DFT results

Crystal; Space group; System; Functional; Remark; Result
AlAuCaMg; C2/m; -; DFT (r2SCAN); -; "Au 5d electron count per atom (filled states) 9.7; centre of gravity of the occupied Au 5d states with respect to the Fermi energy -5.33 eV; Al 3p electron count per atom (filled states) 2.8; centre of gravity of the occupied Al 3p states with respect to the Fermi energy -2.68 eV"
LaCo2BP; I4mm; neutral B-on-P antisite, 25-atom cell; DFT (r2SCAN); -; "average nearest-neighbor outward relaxation at the defect site -0.029 angstrom; maximum displacement of a host atom from its unrelaxed position 0.092 angstrom"
Rb2WClI3Br2; Cm; -; PET-MAD-S 1.6 (machine-learned potential); -; formation energy per atom -1.17 eV/atom
HfZrO4; Pc; Si on Hf's site next to Si on Hf's site, an ordered alloy; DFT (r2SCAN); some electrons of Si_Hf–Si_Hf(-2) may be the host's own; (0/2-) CTL above the VBM 4.13 eV
RbPb2PuO6; R3; -; r²SCAN+U; -; "energy above the convex hull 170 meV/atom; theoretical density 7.59 g/cc"
Rh4As3; Pnma; -; DFT (r2SCAN); -; formation energy per atom -0.53 eV/atom
Ca2NiAu3Ga4; P-4m2; +2.4% biaxial strain in the (100) plane; DFT (r2SCAN); doubtful; E_strain 8.962 meV/atom
Al2In4Sr3; C2/m; -; DFT (r2SCAN); -; N(EF) 0.34 per eV per atom
CuGa2Ni9; P4/mmm; -; DFT (r2SCAN); -; "Ga 4p electron count per atom (filled states) 2.6; centre of gravity of the occupied Ga 4p states with respect to the Fermi energy -4.38 eV"
RbGe3As3; Pnma; -; hybrid DFT (HSE06); -; atomic volume 28.3 Å3/atom
ClCrO; Pmmn; -; optB88-vdW; in its own antiferromagnetic order; net magnetization 0.00 μ_B/atom
Sr2Ni3PdAs4; P-4m2; -; DFT (r2SCAN); -; "imaginary dielectric function ε2 (interband only) at 3 eV 6.2; imaginary dielectric function ε2 (interband only) at 5 eV 7.0"
Zr3PdPt2Zn2In; Amm2; -; DFT (r2SCAN); metallic, and in good metals electrons carry most of the heat; "Pugh's ductility index (B/G) 2.80; vl 4.60 km/s; speed of sound (transverse waves) 2.27 km/s; average speed of sound 2.54 km/s; ΘD 289 K; amorphous limit of the lattice thermal conductivity 0.74 W/mK"
(1 1 2)-oriented ordered CuGa0.75Al0.25Se2 surface; P1; terminated by Cu2Ga2Se4 over Cu2GaAlSe4, from the bulk band edges; hybrid DFT (HSE06); -; conduction band minimum below the vacuum level 4.13 eV
Cl6K3Mn; P2_1/c; -; r²SCAN+U+rVV10; -; "effective electron mass at 6° to the ab-plane normal 8.6 m_e; effective mass of electrons along the crystallographic b axis 20 m_e; electron effective mass along a direction 6° from [100] 24 m_e"
Ba2BrHO; P3m1; absolute temperature 300 K; r²SCAN+rVV10; -; "lattice thermal conductivity along the a axis 4.7 W/mK; b-axis lattice thermal conductivity 4.7 W/mK; lattice thermal conductivity along the c axis 3.2 W/mK"
GaMgNi2; P4/mmm; -; TM; -; "DOS within ~0.2 eV of EF 0.543 states/eV per atom; average Fermi velocity 4.648 10⁵ m/s"
Ge2Nb2Ru3; R3m; -; DFT (r2SCAN); -; "⟨V_Bader⟩(Nb) 13.5 Å^3; ⟨V_Bader⟩(Ru) 17.3 Å^3; ⟨V_Bader⟩(Ge) 16.0 Å^3"
Ni8Pt6Al; P-1; -; DFT (r2SCAN); -; "Ni-3d N(EF) per eV per Ni atom 1.18; Pt-5d N(EF) per eV per Pt atom 0.59; Al-3p N(EF) per eV per Al atom 0.19"
cubic NaF(100)/cubic BN(100) heterointerface; -; -; r²SCAN+rVV10 with HSE06 band edges; -; "valence-band offset (film minus the substrate) -4.67 eV; conduction-band offset (film minus the substrate) -1.63 eV"
Ba3CaPd; Pm-3m; -; DFT (r2SCAN); -; "⟨V_Bader⟩(Ba) 41.0 Å^3; ⟨V_Bader⟩(Ca) 87.7 Å^3; ⟨V_Bader⟩(Pd) 42.7 Å^3"
WMoS4; Cmm2; S vacancy, site 4e at 0 0.12 0.33; r²SCAN+rVV10 with HSE06 band edges; -; "(0/-) CTL above the VBM 0.91 eV; (0/-) CTL below the CBM 0.63 eV"
orthorhombic LaScO3(001)/orthorhombic CsS(011) interface; -; -; r²SCAN+rVV10; -; "ideal work of separation 0.494 J/m2; minimum distance across the interface d_min 2.82 angstrom; dipole-induced potential shift at the interface 1.65 eV"
Ba3In2MoO9; Immm; -; DFT (r2SCAN); -; "mean Bader effective charge QB of Ba 1.60 e; mean Bader effective charge QB of In 1.97 e; mean Bader effective charge QB of Mo 2.86 e; mean Bader effective charge QB of O -1.29 e"
tetragonal ZrAl3(001)/cubic BaSnO3(100), coincidence cell 3; -; -; r²SCAN+rVV10 with HSE06 band edges; this method failed a lab check: a barrier's change between two metals on one substrate; "barrier height ΦBn -0.384 eV; barrier height ΦBp 2.97 eV"
Ti3ZrO; Pm-3m; -; DFT (r2SCAN); -; "lattice parameter a 4.244 angstrom; theoretical density 5.447 g/cc; mean nearest-neighbour distance 2.298 angstrom"
Hf9InSn2; P4/mmm; -; DFT (r2SCAN); -; formation energy per atom -0.24 eV/atom
CuF6Ti; P2_1/c; -; r²SCAN+U+rVV10; -; theoretical density 3.86 g/cc
Al3Fe4; I4/mmm; -; DFT (r2SCAN); -; "largest local moment 2.69 μB; μ0M 0.00 T; unsigned degree of spin polarisation at EF 0.00 %; E(lowest non-FM order) − E(FM) -14 meV per magnetic atom"
PbUSn2S6; R3; 119Sn Mössbauer spectrum; r²SCAN+rVV10; -; site-averaged isomer shift δIS (CaSnO3 or SnO2 reference) 3.65 mm/s
Pt5Cu2Si; Pbam; -; DFT (r2SCAN); -; "imaginary dielectric function ε2 (interband only) at 3 eV 12; imaginary dielectric function ε2 (interband only) at 5 eV 6.7"
Sc2InY2N5; C2/m; -; PET-OMAD-S (machine-learned potential); without LO-TO splitting; highest phonon wavenumber at q = 0 (without LO–TO splitting) 586 cm⁻¹